Q: What does r2SCAN meta-GGA give for MgCeCo2P2 in P-3m1?
A: The unit-cell volume (6 atoms) is 88.78 Å³ and the volume per atom is 14.80 Å³.

Q: What does r²SCAN+D3(BJ) give for Cs2MoO2S2 in C2/c?
A: The unit-cell volume (Z = 4) is 784.5 Å³.

Task: estimate the HSE06 hybrid DFT result for VAu2 in Immm (remark: not the ground state; doubtful: it relaxed to a cell whose proportions differ from the given one's by over 8%).
Answer: unit-cell volume (Z = 2) 103.4 Å³ and volume per atom 17.24 Å³

Task: estimate the PET-OMat-S (machine-learned potential) result for InGaZnO4 in R3m.
Answer: unit-cell volume (hexagonal axes, Z = 3) 255.7 Å³